BeCdPb2P4 (space group I-4); r²SCAN; lowest optical phonon at the zone centre (negative if imaginary): 60.51 cm⁻¹; mean lattice thermal conductivity at 300 K: 12.41 W/(m K); lattice thermal conductivity across the c axis at 300 K: 12.81 W/(m K); lattice thermal conductivity along the c axis at 300 K: 11.61 W/(m K); mean lattice thermal conductivity at 300 K with a single isotope of each element: 12.67 W/(m K)
K3TlF4 (space group I4/mmm, tetragonal); r²SCAN shifted to the HSE06 gap with spin–orbit coupling; refractive index at long wavelengths: 1.60; electronic permittivity: 2.57; refractive index at 589 nm: 1.63; birefringence at long wavelengths: 0.021; birefringence at 589 nm: 0.027; Abbe number: 28